r2SCAN predicts that Ca3Ga2Si3O12 (Ia-3d) has a rms displacement along one axis at 0 K (Ca) of 0.045 Å, a rms displacement along one axis at 0 K (Ga) of 0.035 Å, a rms displacement along one axis at 0 K (Si) of 0.039 Å and a rms displacement along one axis at 0 K (O) of 0.051 Å.

PBEsol gives IrZnGa (P-62m) a volume of 14.4 Å³ per atom.

r2SCAN with HSE06 band edges gives the F_S defect in Bi3In4S10 (P-1) (site 2i at 0.38 0.46 0.67, in the growth that favours it most) (remark: further charges may be stable) a formation energy with Fermi level in mid gap of 0.19 eV.

r2SCAN predicts that ScAlO3 perovskite (Pnma) has a static permittivity of 18.1.

r2SCAN predicts that FeNi2Te4 (C2/m) (+3% biaxial strain in the (001) plane, other dimensions held) has a mean distance to the nearest neighbour of 2.609 Å, a shortest distance from Fe to its first shell of neighbours of 2.664 Å and a longest distance from Fe to its first shell of neighbours of 2.818 Å.

r2SCAN+U gives CuCoTeO6 (Pc) a quadrupole coupling size (Co) of 20.1 MHz, a highest NQR line (Co) of 4.28 MHz, a field gradient Vzz (Te) of -4.41 ×10²¹ V/m² and a field gradient's asymmetry (Te) of 0.08.

r2SCAN+rVV10 gives CsKNpCl6 (P-31c) a volume of 33.9 Å³ per atom.

mBEEF gives Sr2Sn4Te5S (C2/m) an energy of formation of -0.79 eV per atom.

r2SCAN+U predicts that BiFeCr2O8 (C2/m) has a sizes of spin moments (with spin-orbit coupling, Fe) of 3.95 μB, a sizes of spin moments (with spin-orbit coupling, Cr) of 1.72 μB and a net spin moment (with spin-orbit coupling) of 1.00 μB per formula unit.

LDA predicts that chalcopyrite copper aluminum sulfide has an energy of formation of -0.88 eV per atom.

r2SCAN predicts that Ca2Mg3Zn3Ge3 (P-62m) has an absorption of a small sphere in water (400 to 700 nm) of 8.4 μm²/μm³ and an absorption of a small sphere in water (700 to 1350 nm) of 5.3 μm²/μm³.

r2SCAN predicts that Ag2MnS3 (Cc) has a site moments (Mn) of 3.29 μB.

rVV10 gives Fe2Sb3 (R-3c) (remark: doubtful) an energy of formation of 0.10 eV per atom.

r2SCAN gives LaFe2Si (R-3m) (remark: metallic, and in good metals electrons carry most of the heat) a bulk over shear modulus of 2.34, a longitudinal sound speed of 4.95 km/s, a transverse sound speed of 2.58 km/s, a mean sound speed of 2.89 km/s, a Debye temperature of 323 K and a minimum lattice thermal conductivity of 0.79 W/(m K).

r2SCAN predicts that Pd5ZnIn2 (Pbam) has a resistivity times mean free path along worst axis of 22.9 ×10⁻¹⁶ Ω m².

r2SCAN gives Nb6FeSn (Pm-3) a states at the Fermi level of 0.96 per eV per atom.